Compound; Space group; Method; Result
PbNi3O6; P-1; r2SCAN+U; conventional cell volume (20 atoms) 235.4 Å³
Y2ScRu9; R-3m; DFT-r2SCAN; "unit-cell volume (hexagonal axes) 609.5 Å³; number of formula units Z 3; volume per atom 16.93 Å³"
Na2Os2O7; Imma; DFT-r2SCAN; "cell volume V 537.2 Å³; number of formula units Z 4; volume per atom 12.21 Å³"
B4As3P; P-43m; DFT-HSE06; "conventional cell volume (Z = 1) 104.4 Å³; volume per atom 13.05 Å³"